DFT results

Calculations on Ba3Sr2Ca2 (space group C2/m) with r2SCAN yield a density of electronic states at εF of 0.63 per eV per atom.

Calculations on Sr4Au3Bi (space group I4/mmm) with r2SCAN yield a density of electronic states at εF of 0.53 per eV per atom.

Calculations on La2PdAl3 (space group R-3m) with r2SCAN yield a density of electronic states at εF of 0.52 per eV per atom.

Calculations on CaYPd2Si4 (space group Amm2) with r2SCAN yield a density of electronic states at εF of 0.32 per eV per atom.

Calculations on Mg4Ir7Ge6 (space group Im-3m) with r2SCAN yield a density of electronic states at εF of 0.40 per eV per atom.

With r2SCAN, we obtain for Sc3Rh2In (space group P4/mmm) a density of electronic states at εF of 0.44 per eV per atom.

With r2SCAN, we obtain for Y3Pt12Ga (space group P4/mmm) a density of electronic states at εF of 0.67 per eV per atom.

Calculations on V2PdN (space group Pmmn) with r2SCAN yield a density of electronic states at εF of 0.79 per eV per atom.

Calculations on Lu5Sn3 (space group P63/mcm) with r2SCAN yield a density of electronic states at εF of 0.50 per eV per atom.

Calculations on MgHf3Zn4 (space group Pmmm) with r2SCAN yield a density of electronic states at εF of 0.51 per eV per atom.

Calculations on Sc3Ni2Si2 (space group Pbcm) with r2SCAN yield a density of electronic states at εF of 0.78 per eV per atom.

Calculations on Ba2Ag6AuZn (space group C2/m) with r2SCAN yield a density of electronic states at εF of 0.46 per eV per atom.

Calculations on CaAg11Al (space group C2/m) with r2SCAN yield a density of electronic states at εF of 0.29 per eV per atom.

With r2SCAN, we obtain for RhIrSi (space group F-43m) a density of electronic states at εF of 0.75 per eV per atom.

Calculations on Mg6NiIn2 (space group P-62m) with r2SCAN yield a density of electronic states at εF of 0.38 per eV per atom.

With r2SCAN+rVV10, we obtain for HfNbTe4 (space group C2/m) a density of electronic states at εF of 0.52 per eV per atom.